formula  symmetry  method  remark  result
AgP15  P-1  r²SCAN+SOC  The undoped crystal's own electrons and holes change the coefficient by 10 μV/K or more up to 10¹⁸ per cm³ at 900 K, and the second set's often at heavier doping and lower temperature too. Those values hang on the gap, and on giving electrons and holes the same relaxation time. r2SCAN usually makes a gap too narrow. HSE06 gives these bands a gap of 1.64 eV  intrinsic carrier concentration at 600 K 1.9e+15 cm^-3; intrinsic carrier concentration at 900 K 1.9e+17 cm^-3
BaSrMgAs2  Cmc2_1  HSE06+SOC  -  intrinsic carrier concentration at 900 K 6.9e+15 cm^-3